CaTe in P63/mmc was studied in r2SCAN+rVV10, where its conduction-band effective mass equals 0.43 m₀.

Within HSE06+D3, C4Cl3CoO4Sn in R3 is found to have a mean atomic volume of 21.1 Å³/atom.

InS8Zr4 in F-43m was studied in r²SCAN, where its magnitude of e²qQ/h at the Zr site equals 4.84 MHz and its highest zero-field quadrupole resonance frequency of the Zr nuclei equals 1.45 MHz.

Ru5Al6 in Immm was studied in optB88-vdW, where its calculated E_gap equals 0.00 eV.